Calculated properties

Within HSE06@PBE, monoclinic LiLa2RuO6 [P21/c] (remark: other calculations of this phase find no net moment) is found to have a magnetic moment of 3.0 μB per formula unit. cubic Y6Tl2N [Fm-3m] was studied in r²SCAN, where its net moment equals 0.00 μB per formula unit. trigonal NaLiMnTe2 [P3m1] was studied in r2SCAN+rVV10, where its net magnetic moment per formula unit equals 0.00 μB. Within PBEsol, Mo4Co2C [Fd-3m] (remark: the magnetic order is undecided) is found to have a magnetic moment per formula unit of 0.46 μB. cubic LuMn26Co27 [Pm-3m] was studied in r²SCAN, where its magnetic moment per formula unit equals 114.79 μB. eta-Ti4Cu2O was studied in r²SCAN (remark: the magnetic order is undecided), where its net moment equals 2.21 μB/formula unit. NH4AlGeO4 [Pna21] was studied in r²SCAN, where its total magnetic moment per formula unit equals 0.00 μB. Pt5Ni [Cmmm] was studied in rMS-RPBEl, where its magnetic moment per formula unit equals 1.80 μB.